First-principles data

r2SCAN predicts that rhombohedral In2Ag4CaSr (space group R-3m) has a reflectance at 450 nm of 43 %, a reflectance at 550 nm of 65 %, a reflectance at 633 nm of 70 % and a reflectance at 650 nm of 71 %.